Calculated properties

compound  space group  theory  optical reflectivity R at 450 nm [%]  optical reflectivity R at 550 nm [%]  optical reflectivity R at 633 nm [%]  optical reflectivity R at 650 nm [%]
orthorhombic Ba₃PdAu  Amm2  r2SCAN  29  45  48  48
Zr2MnCoIr2Al2  P-4m2  r2SCAN  47  43  42  42
tetragonal LaNi₂GeP  I4mm  r2SCAN  38  47  49  50
trigonal MgZr  P3̄m1  r2SCAN  62  60  67  66